First-principles data

formula	space group	system	functional	remark	result
Cu2InGaSe4	I-4	+2% axial strain in the [110] direction	r²SCAN	-	lattice constant c 11.26 Å; density 5.580 g/cm³; mean distance to the nearest neighbour 2.444 Å; shortest distance from Ga to its first shell of neighbours 2.441 Å; longest distance from Ga to its first shell of neighbours 2.450 Å; mean transverse strain -0.613 %
La4IrTeSe2	P2/m	-	r2SCAN+rVV10	-	resistivity times mean free path along worst axis 50.3 ×10⁻¹⁶ Ω m²
Cs2PbZnO4	I-4	-	r2SCAN+SOC	-	r2SCAN gap with the coupling 1.41 eV
La2NiIr4As3	P-4m2	-	r²SCAN	-	nearest neighbours (Ir–As) 2.41 Å; nearest neighbours (Ni–Ir) 2.46 Å; nearest neighbours (La–Ir) 3.22 Å
RbPbIrBr6	P-31c	-	r2SCAN+rVV10	-	mean Bader charge (Rb) 0.85 e; mean Bader charge (Pb) 1.19 e; mean Bader charge (Ir) 0.73 e; mean Bader charge (Br) -0.46 e
FePt6Cu2	P42/mnm	-	r²SCAN	-	states at Fermi level with spin-orbit coupling 0.55 per eV per atom; cohesive energy with spin-orbit coupling 5.01 eV/atom
Ba4SmRu3O12	Cm	-	r²SCAN	-	volume 14.8 Å³ per atom
Mg2Al	P21/m	-	HSE	-	volume 20.8 Å³ per atom
MgZnK2F6	Fm-3m	-	PET-MAD-S 1.6 (machine-learned potential)	-	formation energy -3.23 eV per atom
Ni2Si on InAs(001)	-	-	r2SCAN with HSE06 band edges	this method failed a lab check: a barrier's change between two contacts on one III–V crystal; this method failed a lab check: a barrier's change between two nitrides or other such compounds on Si or Ge	electron barrier -0.31 eV; hole barrier 0.56 eV
BiCrBPTe6	P1	-	r2SCAN+rVV10	-	theoretical band gap 0.00 eV
AgGa6Al5	C2/m	-	r²SCAN	-	field gradient Vzz (Ag) -2.44 ×10²¹ V/m²; field gradient's asymmetry (Ag) 0.27
Sm2ThS5	Pnma	T/K = 600	r²SCAN	-	lattice thermal conductivity 1.1 W/(m K); isotopically pure lattice thermal conductivity 1.1 W/(m K); lattice thermal conductivity in 100 nm grains 0.93 W/(m K); lattice thermal diffusivity 0.63 mm²/s; isochoric heat capacity 1.76 MJ/(m³ K); heat capacity weighted anharmonic linewidth percent of frequency 6.1
WNi5Pt6	Immm	-	r²SCAN	-	plasma frequency 3.45 eV; rms Fermi velocity 2.98 ×10⁵ m/s; resistivity times mean free path 14.4 ×10⁻¹⁶ Ω m²; lowest plasma frequency 2.76 eV; highest plasma frequency 3.90 eV; resistivity times mean free path along best axis 11.4 ×10⁻¹⁶ Ω m²
GaAl2N2Sb	P21	-	N12	-	theoretical band gap 0.18 eV
Y2CoRhB2N2	P-4m2	-	r²SCAN	-	permittivity at 633 nm (ε1) 1.4; permittivity at 633 nm (ε2) 10